First-principles data

With PBE+D3, we obtain for perovskite potassium cobalt fluoride in Pm-3m an E_form of -2.2 eV per atom. With r²SCAN, we obtain for TaNb6Rh in Amm2 a density of states at the Fermi level of 0.68 per eV per atom. Calculations on Ni5SbAs in P4/mmm with r²SCAN yield an elastic stiffness constant C11 of 253 GPa, an elastic stiffness constant C12 of 126 GPa, an elastic stiffness constant C13 of 156 GPa, an elastic stiffness constant C33 of 229 GPa and an elastic stiffness constant C44 of 70.2 GPa. With HSE06, we obtain for NaMg3NbAs4 in P-43m a computed bandgap energy of 1.9 eV. With r²SCAN+D4, we obtain for ordered Sb2Te1.5S1.5 in R3m an atomic volume of 29 Å3/atom. With r²SCAN, we obtain for KNbO2 in P63/mmc (temperature: 300) a lattice thermal conductivity along [001] at 300 K obtained by solving the BTE with r2SCAN force constants of 9.93 W m-1 K-1. With r²SCAN+SOC, we obtain for Co5Si in Cmmm a spin part of the magnetisation of 1.51 T. With r²SCAN, we obtain for Pd5CuAu6 in Immm a density of states at the Fermi level of 0.42 per eV per atom. With r²SCAN, we obtain for LiEu3O4 in Pnma an average partial charge on lithium by Bader partitioning of 0.87 e, an average partial charge on europium by Bader partitioning of 1.68 e and an average partial charge on oxygen by Bader partitioning of -1.47 e. With r²SCAN, we obtain for Ir2HfSn in P63/mmc a total DOS at the Fermi energy calculated with SOC of 0.58 per eV per atom. With r²SCAN+rVV10, we obtain for Ba3Sb (001) in C2/m a work function of 2.4 eV. With HSE06, we obtain for IrSbSe in P21/c a computed bandgap energy of 0.9 eV. Calculations on K2TcO2F4 in C2/m with r²SCAN yield a nearest-neighbour Tc–O distance of 1.75 angstrom, a nearest-neighbour Tc–F distance of 1.95 angstrom and a nearest-neighbour K–F distance of 2.81 angstrom. With r²SCAN, we obtain for NbVB2 in Amm2 an elastic stiffness constant C11 of 591 GPa, an elastic stiffness constant C12 of 149 GPa, an elastic stiffness constant C13 of 111 GPa, an elastic stiffness constant C22 of 497 GPa, an elastic stiffness constant C23 of 153 GPa and an elastic stiffness constant C33 of 562 GPa. Calculations on LiLa2Ir4Ge3 in P-4m2 with r²SCAN yield a size of the La NMR quadrupolar coupling CQ of 35.6 MHz and a La NQR frequency ν_NQR (highest line) of 7.56 MHz. Calculations on SiTe2 in I-42d with r²SCAN+SOC (remark: The undoped crystal's own electrons and holes change the coefficient by 10 μV/K or more up to 10¹⁸ per cm³ at 900 K, and the second set's often at heavier doping and lower temperature too. Those values hang on the gap, and on giving electrons and holes the same relaxation time. r2SCAN usually makes a gap too narrow. HSE06 gives these bands a gap of 1.35 eV) yield an undoped electrical conductivity over relaxation time at 600 K of 0.00019 ×10¹⁸ per Ω m s and an undoped electrical conductivity over relaxation time at 900 K of 0.010 ×10¹⁸ per Ω m s. With r²SCAN with HSE06 band edges, we obtain for largely disordered AlPt on amorphous HfSiO4 with 2 O/nm² between them (remark: a learned potential made the glass; doubtful) a φBp of 4.165 eV. With r²SCAN+U+rVV10, we obtain for KMnBr3 in Pnma a specific heat at constant volume at 298 K of 0.364 J/g·K. Calculations on Ti4NbWAl6 in C2/m with r²SCAN yield an atomic volume of 16 Å3/atom. Calculations on SrSc2O4 (strontium scandate) in Cmcm with r²SCAN yield an average partial charge on strontium by Bader partitioning of 1.57 e, an average partial charge on scandium by Bader partitioning of 2.06 e and an average partial charge on oxygen by Bader partitioning of -1.42 e. Calculations on Ta2VO6 in P-31m with r²SCAN+U yield an E_above_hull of 88 meV/atom, a D_calc of 7.96 g cm⁻³ and a formation energy per atom including spin-orbit coupling of -2.941 eV per atom. With r²SCAN+rVV10, we obtain for K3NdTm2S6 in C2/m (remark: 4f levels left out) an E_above_hull of 7 meV/atom and a D_calc of 4.29 g cm⁻³. With r²SCAN+U, we obtain for MnPtF6 in R-3 a ratio of bulk modulus to shear modulus of 1.39, a speed of longitudinal sound waves of 3.18 km s⁻¹, a shear-wave speed cs of 1.93 km s⁻¹, an average speed of sound of 2.13 km s⁻¹, a characteristic Debye temperature Θ of 268 K and a minimum phonon thermal conductivity of 0.70 W m-1 K-1. With r²SCAN, we obtain for CsIrO4 in I41/a a computed lowest direct bandgap of 1.12 eV and a computed band gap including spin-orbit coupling of 1.02 eV. Calculations on Fr2AgCl5 in P4/mmm with GGA-PBEsol yield a lowest Γ-point phonon frequency excluding acoustic modes (imaginary reported as negative) of 37.47 1/cm. Calculations on AgZnBr3 in C2/m with r²SCAN+rVV10 yield an E_form of -0.8 eV per atom. Calculations on FrCmS2 in R-3m with r²SCAN+rVV10 yield a magnitude of the Cm spin magnetic moment with spin-orbit coupling of 6.54 μ_B. With r²SCAN, we obtain for Sc2IrAg in Fm-3m (in the Sc2IrCu lattice) an average DOS within approximately ±0.2 eV of the Fermi level of 0.501 states/eV per atom and an average Fermi velocity of 5.265 10⁵ m/s. Calculations on Ge3SeTe2 in P3m1 ((0001) biaxial strain, ε = -1.2%) with LDA yield a lowest Γ-point phonon frequency excluding acoustic modes (imaginary reported as negative) of 63.79 1/cm. With r²SCAN, we obtain for ordered Ge0.25Si0.75O2 in P3221 a per-axis u_rms of O at T = 0 K of 6.0 pm, a per-axis u_rms of O at T = 300 K of 10.6 pm, a per-axis u_rms of Si at T = 0 K of 4.3 pm, a per-axis u_rms of Si at T = 300 K of 7.9 pm, a per-axis u_rms of Ge at T = 0 K of 3.7 pm and a per-axis u_rms of Ge at T = 300 K of 7.9 pm. With r²SCAN+rVV10, we obtain for Tl2CuGeCl5 in Cmc21 an atomic volume of 26 Å3/atom. With r²SCAN, we obtain for MgHgPb2S2Se2 in P2/m an E_form of -0.7 eV per atom.